Crystal, Symmetry, Case, Theory, Remark, Result, expt.
Cd2GeP4, "Pnma, #62", "Cd vacancy (VCd), in the growth that favours it most", r²SCAN with HSE06 band edges, further charges may be stable, "formation energy (charge 0, Fermi level at VBM) 1.95 eV; formation energy (charge -1, Fermi level at VBM) 1.99 eV; formation energy (charge -2, Fermi level at VBM) 2.15 eV", -
CrMgSi2O6, "C2/c, #15", -, r²SCAN+U, -, shear modulus G 59.8 GPa; modulus of elasticity 152 GPa; Poisson ratio 0.27; crystallographic density D_x 3.48 g/cm^3; K 101 GPa; universal anisotropy factor A_U 1.1, "bulk modulus 133 GPa (clinopyroxene HP-C2/c, high-pressure phase)"